{"formula": "Ti₉Mg₇N₁₆", "sg": "P-42m", "xc": "r²SCAN", "magnetic moment per formula unit [μB]": 0.00}